DFT results

r²SCAN+rVV10 shifted to the HSE06 gap predicts that C₁₁H₁₀N₂O [Cc] has a refractive index at 589 nm (at 23° from c) of 1.59, a refractive index at 589 nm (along b) of 1.92 and a refractive index at 589 nm (at 10° from a) of 1.95.

r²SCAN shifted to the HSE06 gap gives CdAu₂F₈ [P4/mcc] a refractive index at 589 nm (across c) of 1.65 and a refractive index at 589 nm (along c) of 1.76.

r²SCAN shifted to the HSE06 gap gives BaTiNb₂O₈ [C2/m] a refractive index at 589 nm (along b) of 1.97, a refractive index at 589 nm (nearly perpendicular to the bc plane) of 1.98 and a refractive index at 589 nm (at 4° from c) of 2.01.

r²SCAN+U shifted to the HSE06 gap gives NaBiNiO₄ [Imma] a refractive index at 589 nm (along a) of 2.05, a refractive index at 589 nm (along b) of 2.17 and a refractive index at 589 nm (along c) of 2.26.

r²SCAN+rVV10 shifted to the HSE06 gap predicts that MgCdZn₂Se₄ [I-42m] has a refractive index at 589 nm (across c) of 2.54 and a refractive index at 589 nm (along c) of 2.53.

r²SCAN+rVV10 shifted to the HSE06 gap gives LaBi₃Se₆ [P2₁/m] a refractive index at 589 nm (at 42° from c) of 4.23, a refractive index at 589 nm (along b) of 4.25 and a refractive index at 589 nm (at 23° from a) of 4.45.

r²SCAN+U shifted to the HSE06 gap predicts that Sr₃Mn₂PuO₉ [C2/m] has a refractive index at 589 nm (at 35° from a) of 1.48, a refractive index at 589 nm (at 36° from c) of 2.39 and a refractive index at 589 nm (along b) of 2.61.

r²SCAN shifted to the HSE06 gap gives Ag₃Mg₂USe₆ [C2/m] a refractive index at 589 nm (at 51° from b) of 3.38, a refractive index at 589 nm (at 40° from b) of 3.52 and a refractive index at 589 nm (at 33° from a) of 3.68.

r²SCAN+rVV10 shifted to the HSE06 gap predicts that KMgRuCl₆ [P312] has a refractive index at 589 nm (across c) of 1.89 and a refractive index at 589 nm (along c) of 1.81.

r²SCAN+rVV10 shifted to the HSE06 gap gives Tl₃Tm₃PaS₈ [R-3m] a refractive index at 589 nm (across c) of 2.62 and a refractive index at 589 nm (along c) of 2.56.

r²SCAN+rVV10 shifted to the HSE06 gap predicts that K₂SeI₂Br₄ [I4/m] has a refractive index at 589 nm (across c) of 2.66 and a refractive index at 589 nm (along c) of 3.40.

r²SCAN shifted to the HSE06 gap predicts that NaCa2InF8 [Pmmm] has a refractive index at 589 nm (along a) of 1.47, a refractive index at 589 nm (along b) of 1.48 and a refractive index at 589 nm (along c) of 1.49.

r²SCAN shifted to the HSE06 gap gives CdRhIO₆ [P-31c] a refractive index at 589 nm (across c) of 2.48 and a refractive index at 589 nm (along c) of 2.11.

r²SCAN+rVV10 shifted to the HSE06 gap gives RbNaLiBr₃ [C2/m] a refractive index at 589 nm (along b) of 1.67, a refractive index at 589 nm (along a) of 1.68 and a refractive index at 589 nm (perpendicular to the ab plane) of 1.69.

r²SCAN+rVV10 shifted to the HSE06 gap gives C₁₆H₃₂N₈O₄PtS₄ [P-1] a refractive index at 589 nm (at 31° from a) of 1.73, a refractive index at 589 nm (at 28° from b) of 1.90 and a refractive index at 589 nm (at 63° from c) of 1.94.

r²SCAN+U shifted to the HSE06 gap predicts that BaCoRuO₆ [P312] has a refractive index at 589 nm (across c) of 2.90 and a refractive index at 589 nm (along c) of 2.58.

r²SCAN+U shifted to the HSE06 gap gives LaCrRuO6 [P-1] a refractive index at 589 nm (at 25° from c) of 2.39, a refractive index at 589 nm (at 55° from b) of 2.90 and a refractive index at 589 nm (at 23° from a) of 3.15.

r²SCAN shifted to the HSE06 gap gives TlCr₅Se₈ [C2/m] a refractive index at 589 nm (at 16° from c) of 3.03, a refractive index at 589 nm (along b) of 3.54 and a refractive index at 589 nm (at 31° from a) of 3.96.

r²SCAN+rVV10 shifted to the HSE06 gap gives β-copper(I) tetrachloroaluminate a refractive index at 589 nm (along a) of 1.76, a refractive index at 589 nm (along b) of 1.75 and a refractive index at 589 nm (along c) of 1.77.

r²SCAN+rVV10 shifted to the HSE06 gap predicts that RbAg2PSe4 [I-42m] has a refractive index at 589 nm (across c) of 2.86 and a refractive index at 589 nm (along c) of 2.62.

r²SCAN shifted to the HSE06 gap predicts that BaMgH3F [Cmcm] has a refractive index at 589 nm (along a) of 1.86, a refractive index at 589 nm (along b) of 1.88 and a refractive index at 589 nm (along c) of 1.90.

r²SCAN shifted to the HSE06 gap gives Y₄CoSe₃ [P2/c] a refractive index at 589 nm (at 9° from c) of 2.62, a refractive index at 589 nm (along b) of 3.10 and a refractive index at 589 nm (nearly perpendicular to the bc plane) of 3.46.

r²SCAN shifted to the HSE06 gap gives TbDyO₂Se [P3m1] a refractive index at 589 nm (across c) of 2.31 and a refractive index at 589 nm (along c) of 2.34.

r²SCAN shifted to the HSE06 gap predicts that Yb₂Te₂S₂O₁₃ [P-1] has a refractive index at 589 nm (nearly perpendicular to the ac plane) of 1.68, a refractive index at 589 nm (at 15° from a) of 1.73 and a refractive index at 589 nm (at 13° from c) of 1.74.